Calculated properties

## PbSbTe2 (#123)
DFT (r2SCAN) results
total spin moment: 0.00 μB/formula unit

## SnGa2Na2S6 (#43)
r²SCAN+rVV10 results
total spin moment: 0.00 μB/formula unit

## Ni2PdPt3Fe6 (#123)
DFT (r2SCAN) results
remark: another spin order may be lower
total spin moment: 21.39 μB/formula unit

## CsCl-type ZnLu
DFT (r2SCAN) results
total spin moment: 0.00 μB/formula unit